orthorhombic Tb4Zn5Ge6 (Cmc21) by r2SCAN -> g(E_F) 0.23 per eV per atom
Na3Gd(BO3)2 (P21/c) by r2SCAN -> specific heat at constant volume at 298 K 0.616 kJ/(kg K)